Calculated properties

PBEsol predicts that tetragonal HfGeS in P4/nmm, tetragonal has a lowest zone-centre optic mode frequency (negative when imaginary) of 92.16 cm-1, an αV/3 (300 K) of 9.045 ppm/°C, a CTE perpendicular to c at 300 K of 9.968 ppm/°C, a CTE ∥ c at 300 K of 7.200 ppm/°C, a macroscopic Grüneisen parameter at 300 K of 1.664 and an isobaric heat capacity Cp at T = 300 K of 70.14 J/(mol K). r2SCAN predicts that tetragonal Fe14La2C in P42/mnm, tetragonal has an energy above the convex hull of 74 meV per atom, a cohesive energy of 4.72 eV atom⁻¹, a DOS at the Fermi level of 0.57 per eV per atom, a band-structure Sommerfeld coefficient γ_band of 22.8 mJ/(mol K²) and a density of 7.51 g/cm^3. PBEsol+DMFT gives W4Ru in I4/mmm an electronic heat capacity coefficient of 17.575 mJ/(mol K²). r2SCAN+rVV10 predicts that orthorhombic zinc monoantimonide (ZnSb) in Imm2, orthorhombic has an energy above the convex hull of 39 meV per atom, a cohesive energy of 2.26 eV atom⁻¹, a DOS at the Fermi level of 0.25 per eV per atom, a band-structure Sommerfeld coefficient γ_band of 1.18 mJ/(mol K²), a density of 6.13 g/cm^3 and a formation energy per atom including spin-orbit coupling of -0.017 eV atom⁻¹. As measured, ZnSb (Pbca) has a formation enthalpy of -3.6 kcal/mol (298 K). As measured, ZnSb (orthorhombic, Pbca) has a density of 6.41 g/cm³ (specific gravity). PBEsol+DMFT predicts that L21 MgNi2Sb has an electronic heat capacity coefficient of 4.464 mJ/(mol K²). r2SCAN predicts that TiFeRhAl in F-43m has a vibrational entropy at 50 K of 2.4 J/(mol K), a vibrational entropy at 100 K of 17.6 J/(mol K), a vibrational entropy at 200 K of 58.0 J/(mol K), a vibrational entropy at 298 K of 90.4 J/(mol K), a vibrational entropy at 600 K of 155.6 J/(mol K) and a vibrational entropy at 1000 K of 205.6 J/(mol K). PBEsol+DMFT predicts that orthorhombic MnTa5 in Cmmm, orthorhombic has an electronic heat capacity coefficient of 16.314 mJ/(mol K²). r2SCAN+rVV10 gives monoclinic Bi2Sn5In2 in C2/m, monoclinic an energy above the convex hull of 162 meV per atom, a cohesive energy of 2.94 eV atom⁻¹, a DOS at the Fermi level of 0.46 per eV per atom, a band-structure Sommerfeld coefficient γ_band of 9.63 mJ/(mol K²), a density of 8.18 g/cm^3 and a formation energy per atom including spin-orbit coupling of 0.145 eV atom⁻¹.